Calculated properties

ScZr4Cu [P4/mmm, tetragonal] was studied in DFT-r2SCAN, where its nearest neighbours (Zr–Cu) equals 2.84 Å, its nearest neighbours (Zr–Zr) equals 3.15 Å and its nearest neighbours (Sc–Sc) equals 3.21 Å. LaHoS3 [P21/m, monoclinic] was studied in DFT-r2SCAN, where its nearest neighbours (Ho–S) equals 2.63 Å and its nearest neighbours (La–S) equals 2.87 Å. ScAsSe [I4/mmm] was studied in DFT-r2SCAN, where its nearest neighbours (As–As) equals 2.65 Å and its nearest neighbours (Sc–Se) equals 2.77 Å. NiPd3Ge4 [Pm, monoclinic] was studied in DFT-r2SCAN, where its nearest neighbours (Ni–Ge) equals 2.41 Å and its nearest neighbours (Pd–Ge) equals 2.43 Å. Within DFT-r2SCAN, ordered Hf2Se0.5S0.5 [P-6m2, hexagonal] is found to have a nearest neighbours (Hf–S) of 2.64 Å and a nearest neighbours (Hf–Se) of 2.74 Å. Ag6SiO4(SO4) [I41/amd] was studied in DFT-r2SCAN, where its nearest neighbours (S–O) equals 1.48 Å, its nearest neighbours (Si–O) equals 1.64 Å and its nearest neighbours (Ag–O) equals 2.19 Å. Within r²SCAN+rVV10, Sr4BiS2 [Cmcm] is found to have a nearest neighbours (Sr–S) of 2.92 Å and a nearest neighbours (Sr–Bi) of 3.34 Å. Within r²SCAN+rVV10, PtSe2Br2 [C2/m, monoclinic] is found to have a nearest neighbours (Se–Se) of 2.40 Å and a nearest neighbours (Pt–Br) of 2.48 Å. Sc4RuGa3 [P4/mmm, tetragonal] was studied in DFT-r2SCAN, where its nearest neighbours (Sc–Ru) equals 2.77 Å and its nearest neighbours (Sc–Ga) equals 2.87 Å. Ba2LaF8 [I4/mmm, tetragonal] was studied in DFT-r2SCAN, where its nearest neighbours (La–F) equals 2.44 Å, its nearest neighbours (Ba–F) equals 2.65 Å and its nearest neighbours (F–F) equals 2.73 Å. Within DFT-r2SCAN, RhPtCu2 [R-3m, rhombohedral] is found to have a nearest neighbours (Rh–Cu) of 2.60 Å and a nearest neighbours (Pt–Cu) of 2.66 Å. Within r²SCAN+rVV10, C22H12S4 [C2/c, monoclinic] is found to have a nearest neighbours (C–H) of 1.08 Å, a nearest neighbours (C–C) of 1.36 Å and a nearest neighbours (C–S) of 1.72 Å. Within DFT-r2SCAN, NiRh4Ir7 [P-1] is found to have a nearest neighbours (Ni–Ir) of 2.65 Å, a nearest neighbours (Ir–Ir) of 2.66 Å and a nearest neighbours (Rh–Ir) of 2.67 Å. RbZnNiCl6 [C2] was studied in r²SCAN+U+rVV10, where its nearest neighbours (Ni–Cl) equals 2.25 Å, its nearest neighbours (Zn–Cl) equals 2.34 Å and its nearest neighbours (Rb–Cl) equals 3.21 Å. Within DFT-r2SCAN, ThOs2 [Fd-3m] is found to have a nearest neighbours (Os–Os) of 2.72 Å and a nearest neighbours (Th–Os) of 3.19 Å. Y3PtAu2 [P4/mmm] was studied in DFT-r2SCAN, where its nearest neighbours (Y–Pt) equals 3.03 Å and its nearest neighbours (Y–Au) equals 3.09 Å. Within DFT-r2SCAN, VGa2Al8 [C2/m, monoclinic] is found to have a nearest neighbours (Al–Al) of 2.72 Å, a nearest neighbours (Ga–Al) of 2.73 Å and a nearest neighbours (V–Al) of 2.76 Å. Within DFT-r2SCAN, Ba3Pt3Zn8 [Immm] is found to have a nearest neighbours (Pt–Zn) of 2.51 Å, a nearest neighbours (Zn–Zn) of 2.52 Å and a nearest neighbours (Ba–Pt) of 3.06 Å. Pd5Bi3 [Cmcm, orthorhombic] was studied in DFT-r2SCAN, where its nearest neighbours (Pd–Bi) equals 2.80 Å and its nearest neighbours (Pd–Pd) equals 2.89 Å. TmPtSi [Pnma, orthorhombic] was studied in DFT-r2SCAN, where its nearest neighbours (Pt–Si) equals 2.48 Å and its nearest neighbours (Tm–Si) equals 2.93 Å. Within DFT-r2SCAN, Y4GeAs2 [I-42d, tetragonal] is found to have a nearest neighbours (Y–As) of 2.87 Å and a nearest neighbours (Y–Ge) of 2.88 Å. Within r²SCAN+rVV10, Sr2PtSb2 [C2/m, monoclinic] is found to have a nearest neighbours (Pt–Sb) of 2.63 Å and a nearest neighbours (Sr–Sb) of 3.25 Å. RbTlNbBr6 [C2/c, monoclinic] was studied in r²SCAN+rVV10, where its nearest neighbours (Nb–Br) equals 2.57 Å, its nearest neighbours (Tl–Br) equals 3.23 Å and its nearest neighbours (Rb–Br) equals 3.36 Å. Fe3IBr7 [P1, triclinic] was studied in r²SCAN+U+rVV10, where its nearest neighbours (Fe–Br) equals 2.51 Å and its nearest neighbours (Fe–I) equals 2.79 Å.